DFT results

Compound & Space group & Method & Result \\
\hline
C16H14CdN6 & P21/c & r2SCAN+rVV10 & electron effective mass m$_e$* along the c direction 3.6 mₑ; electron effective mass along b 8.0 mₑ \\
AgF$_8$GaSr$_2$ & C2/m & DFT-r2SCAN & m$_e$* along a 0.55 mₑ; effective mass of electrons along the ab-plane normal 0.75 mₑ; electron effective mass along b 0.76 mₑ \\
La$_2$OTe$_2$ & Ibam & r2SCAN+rVV10 & electron effective mass m$_e$* along the c direction 0.28 mₑ; electron effective mass along b 0.37 mₑ; m$_e$* along a 0.73 mₑ \\
triclinic C2H3AgN3O4Re & P-1 & r2SCAN+rVV10 & m$_e$* (5° from [100]) 13 mₑ; electron m* at 8° relative to the a–b plane normal 24 mₑ \\
FeO$_5$Ti$_2$ & C2/c & r2SCAN+U & electron effective mass along a direction 2° from [001] 1.9 mₑ; m$_e$* at 2° from the (100) plane normal 4.4 mₑ; electron effective mass along b 17 mₑ \\
Ag$_2$CaF$_8$ & I422 & DFT-r2SCAN & conduction-band effective mass parallel to the ab plane 5.7 mₑ; electron effective mass m$_e$* along the c direction 1.6 mₑ \\
Cr$_2$DyNdO$_8$ & F222 & r2SCAN+U & m$_e$* along a 2.1 mₑ; electron effective mass m$_e$* along the c direction 8.0 mₑ; electron effective mass along b 8.4 mₑ \\
GeO$_9$PPr$_3$ & P2$_1$/c & DFT-r2SCAN & effective mass of electrons at an angle of 15° to [101] 0.85 mₑ; electron effective mass along b 0.96 mₑ; effective mass of electrons at an angle of 6° to [10$\bar{1}$] 1.3 mₑ \\
O$_2$Zr & C2/m & DFT-r2SCAN & effective mass of electrons at an angle of 4° to [101] 0.99 mₑ; electron effective mass along b 2.0 mₑ; electron effective mass along [10$\bar{1}$] 2.2 mₑ \\
CaF$_5$In & Immm & DFT-r2SCAN & m$_e$* along a 0.58 mₑ; electron effective mass along b 0.62 mₑ; electron effective mass m$_e$* along the c direction 0.67 mₑ \\
Cs2KCa2Cl7 & I4/mmm & r2SCAN+rVV10 & conduction-band effective mass parallel to the ab plane 0.44 mₑ; electron effective mass m$_e$* along the c direction 0.50 mₑ \\
HgNp$_3$O$_{12}$Tl$_2$ & C2/m & DFT-r2SCAN & electron effective mass along b 24 mₑ \\